Simulation summary

A missing selenium atom (VSe) in CuAgGeSe3 (space group Cc) (Wyck. 4a, frac. coords. 0.4 0.25 0.1, most defect-favoring growth limit) was studied in r2SCAN with HSE06 band edges (remark: further charges may be stable), where its E_form (E_F at midgap) equals 0.90 eV.